crystal	symmetry	system	theory	result
monoclinic B<sub>6</sub>Ba<sub>3</sub>H<sub>2</sub>O<sub>13</sub>	Pc	calculated at 300 K	DFT (r2SCAN)	phonon thermal conductivity along the a axis 2.3 W m-1 K-1; lattice thermal conductivity along [010] 0.97 W m-1 K-1; κ<sub>L</sub>,c 0.82 W m-1 K-1
Te<sub>3</sub>SeO<sub>8</sub>(001)/thallium antimony telluride (10-14) interface	-	-	r2SCAN+rVV10	interface separation energy 0.28 J m⁻²; shortest interfacial contact distance 3.28 Å; interfacial dipole 0.00 eV
rhombohedral NbO<sub>6</sub>Re	R3m	-	HSEsol	enthalpy of formation -2.04 eV/atom
rhombohedral BBa<sub>2</sub>HN<sub>2</sub>	R-3m	-	HSE06+BSE	binding energy of the lowest zero-momentum exciton 0.852 eV; energy of the first bright exciton 3.230 eV; 589 nm refractive index with excitonic contributions included 2.136
orthorhombic Ni<sub>3</sub>NpRb<sub>2</sub>S<sub>6</sub>	Fmmm	-	DFT (r2SCAN)	total magnetic moment per atom 0.25 μB per atom
tetragonal IrLaSi<sub>3</sub>	I4mm	neutral La vacancy defect, under lanthanum-rich conditions	DFT (r2SCAN)	unrelaxed defect formation energy 4.96 eV; change in net magnetic moment 0.0 Bohr magnetons
monoclinic Ca<sub>2</sub>Ni<sub>2</sub>Zn	C2/c	-	DFT (r2SCAN)	Fermi-level DOS projected onto Ca 3d orbitals (per eV per Ca atom) 0.28; Fermi-level DOS projected onto Ni 3d orbitals (per eV per Ni atom) 0.39; Fermi-level DOS projected onto Zn 3d orbitals (per eV per Zn atom) 0.010
monoclinic Cu<sub>4</sub>K<sub>2</sub>Se<sub>9</sub>Y<sub>4</sub>	C2/m	-	r2SCAN+SOC	valence-band spin splitting Δ<sub>v</sub> 0.00 meV; valence-band spin-splitting coefficient α 0.00 eV Å; spin splitting of the conduction band 0.00 meV; conduction-band spin-splitting coefficient α 0.00 eV Å
orthorhombic GeNORb	Pca2<sub>1</sub>	-	DFT (r2SCAN)	energy above the convex hull 0.0 meV per atom; cohesion energy 4.19 eV/atom; mass density 4.82 g/cm³
tetragonal Cs<sub>10</sub>I<sub>4</sub>O<sub>3</sub>	I4/mmm	-	r2SCAN+rVV10	energy above the convex hull 56 meV per atom; cohesion energy 2.79 eV/atom; mass density 4.44 g/cm³; formation energy with SOC -1.478 eV/atom
orthorhombic BaLiS<sub>3</sub>Y	Cmcm	-	DFT (r2SCAN)	energy above the convex hull 0.0 meV per atom; cohesion energy 5.02 eV/atom; mass density 3.84 g/cm³
Ba(AsF6)2	P1	electrons	HSE06+SOC	Seebeck coefficient (1e+18 cm⁻³ doping, 900 K) -619 μV/K; Seebeck coefficient (1e+19 cm⁻³ doping, 900 K) -421 μV/K; Seebeck coefficient (1e+20 cm⁻³ doping, 900 K) -228 μV/K; Seebeck coefficient (1e+21 cm⁻³ doping, 900 K) -69 μV/K